Simulation summary

La3Zr [I4/mmm] by r²SCAN => energy above hull (E_hull) 162 meV per atom, atomization energy per atom 4.21 eV per atom, density of states at the Fermi level 1.36 per eV per atom, unrenormalized Sommerfeld coefficient γ0 12.80 mJ/(mol K²), crystal density 6.55 g cm⁻³
Pt3Ni2Au [P4/mmm] by PBEsol+DMFT => electronic specific heat coefficient 40.380 mJ/(mol K²)